Formula; Symmetry; Method; Magnetic anisotropy constant [MJ/m³]; Magnetic anisotropy energy [meV per magnetic atom]
Li4BiMnO6; C2; r²SCAN+SOC; 0.026; 0.019
tetragonal NbMnRh6; P4/mmm, #123; r²SCAN+SOC; 0.61; 0.43
cubic ordered V3In0.5Ga0.5; Pm-3, #200; r²SCAN+SOC; -0.25; -0.031
monoclinic KCrSnSe4; Pm, #6; r²SCAN+SOC; 0.053; 0.064